Calculated properties

compound	measured	method	phonon thermal conductivity at T = 300 K (Slack model) [W/mK]
zeta-O₅V₂	O5V2 (Pmmn): thermal conductivity 4.4 W/(m K) (298 K)	Slack's formula on r²SCAN+U's elastic constants	3.3